Calculated properties

[r2SCAN] B20 RhSi (P213): volume of the conventional unit cell (8 atoms) = 102.6 Å³, volume per atom = 12.83 Å³
[MS-B86bl] RbBaAs (P6̄2m, hexagonal): unit cell volume = 350.3 Å³, number of atoms in the cell = 9
[OFR2] Zr₂Sn (I4/mmm, tetragonal): cell volume V (12 atoms) = 268.2 Å³, volume per atom = 22.35 Å³
[r2SCAN] Gd₂RuGa₆ (Fm3̄m, cubic): volume of the conventional unit cell (Z = 4) = 668.9 Å³